| Compound | Symmetry | Method | Volume of the conventional unit cell [Å³] | Number of formula units Z |
|---|---|---|---|---|
| FeF3 | I-4 | r2SCANh | 263.7 | 4 |